First-principles data

## thallium chromium neptunium selenide (Tl₃CrNp₃Se₈) (space group R-3m, #166)
r2SCAN+rVV10 results
convex hull distance ΔE_hull: 56 meV per atom
E_coh: 4.34 eV atom⁻¹
density of states at the Fermi energy: 0.17 per eV per atom
unrenormalized Sommerfeld coefficient γ_0: 6.0 mJ/(mol K²)
volumetric mass density: 7.44 g/cm3
formation energy per atom including spin-orbit coupling: -1.144 eV atom⁻¹

## Ir₅Pt intermetallic (space group P4/mmm, #123)
DFT (r2SCAN) results
convex hull distance ΔE_hull: 30 meV per atom
E_coh: 6.85 eV atom⁻¹
density of states at the Fermi energy: 1.02 per eV per atom
unrenormalized Sommerfeld coefficient γ_0: 14.46 mJ/(mol K²)
volumetric mass density: 22.23 g/cm3
formation energy per atom including spin-orbit coupling: 0.026 eV atom⁻¹

## nickel molybdenum telluride (Ni₃MoTe₄) (space group P-43m, #215)
DFT (r2SCAN) results
convex hull distance ΔE_hull: 42 meV per atom
E_coh: 3.76 eV atom⁻¹
density of states at the Fermi energy: 0.67 per eV per atom
unrenormalized Sommerfeld coefficient γ_0: 12.72 mJ/(mol K²)
volumetric mass density: 6.86 g/cm3
formation energy per atom including spin-orbit coupling: -0.169 eV atom⁻¹

## tetragonal V₂O₅P
r2SCAN+U results
convex hull distance ΔE_hull: 0.0 meV per atom
density of states at the Fermi energy: 0.06 per eV per atom
unrenormalized Sommerfeld coefficient γ_0: 1.12 mJ/(mol K²)
volumetric mass density: 3.91 g/cm3

## Hf₂TaCo₂ intermetallic (space group Immm, #71)
DFT (r2SCAN) results
convex hull distance ΔE_hull: 152 meV per atom
E_coh: 6.21 eV atom⁻¹
density of states at the Fermi energy: 0.87 per eV per atom
unrenormalized Sommerfeld coefficient γ_0: 10.30 mJ/(mol K²)
volumetric mass density: 13.24 g/cm3
formation energy per atom including spin-orbit coupling: -0.192 eV atom⁻¹

## strontium palladium platinum nitride (Sr₆Pd₂PtN) (space group P2₁/c, #14)
DFT (r2SCAN) results
convex hull distance ΔE_hull: 87 meV per atom
E_coh: 3.52 eV atom⁻¹
density of states at the Fermi energy: 0.62 per eV per atom
unrenormalized Sommerfeld coefficient γ_0: 14.6 mJ/(mol K²)
volumetric mass density: 5.32 g/cm3
formation energy per atom including spin-orbit coupling: -0.556 eV atom⁻¹

## CaCo2Si2 (space group P4/nmm)
DFT (r2SCAN) results
convex hull distance ΔE_hull: 99 meV per atom
E_coh: 4.62 eV atom⁻¹
density of states at the Fermi energy: 0.58 per eV per atom
unrenormalized Sommerfeld coefficient γ_0: 6.85 mJ/(mol K²)
volumetric mass density: 4.87 g/cm3

## Zr₃Ir₂AuAl₃ intermetallic (space group P-62m, #189)
DFT (r2SCAN) results
convex hull distance ΔE_hull: 54 meV per atom
E_coh: 5.95 eV atom⁻¹
density of states at the Fermi energy: 0.33 per eV per atom
unrenormalized Sommerfeld coefficient γ_0: 7.11 mJ/(mol K²)
volumetric mass density: 9.74 g/cm3
formation energy per atom including spin-orbit coupling: -0.904 eV atom⁻¹

## cobalt aluminum selenide (Co₄AlSe₈) (space group F-43m, #216)
DFT (r2SCAN) results
convex hull distance ΔE_hull: 43 meV per atom
E_coh: 3.71 eV atom⁻¹
density of states at the Fermi energy: 0.82 per eV per atom
unrenormalized Sommerfeld coefficient γ_0: 25.2 mJ/(mol K²)
volumetric mass density: 5.85 g/cm3

## zinc indium antimonide (Zn₂InSb₂) (space group I4/mmm, #139)
r2SCAN+rVV10 results
convex hull distance ΔE_hull: 139 meV per atom
E_coh: 2.28 eV atom⁻¹
density of states at the Fermi energy: 0.31 per eV per atom
unrenormalized Sommerfeld coefficient γ_0: 3.70 mJ/(mol K²)
volumetric mass density: 6.62 g/cm3
formation energy per atom including spin-orbit coupling: 0.036 eV atom⁻¹

## Nb5V5Ge6 (space group Amm2)
DFT (r2SCAN) results
convex hull distance ΔE_hull: 26 meV per atom
E_coh: 5.41 eV atom⁻¹
density of states at the Fermi energy: 0.54 per eV per atom
unrenormalized Sommerfeld coefficient γ_0: 20.5 mJ/(mol K²)
volumetric mass density: 7.85 g/cm3

## FeCuZn₂ intermetallic (space group P4/mmm, #123)
DFT (r2SCAN) results
convex hull distance ΔE_hull: 38 meV per atom
E_coh: 2.92 eV atom⁻¹
density of states at the Fermi energy: 0.40 per eV per atom
unrenormalized Sommerfeld coefficient γ_0: 3.72 mJ/(mol K²)
volumetric mass density: 8.30 g/cm3